Computed values

Na2CrAs2 (I-42d); DFT-r2SCAN; magnetic moment per formula unit: 2.0 μB
AcAlAu (Pnma); DFT-r2SCAN; net magnetic moment: 0.00 μB per formula unit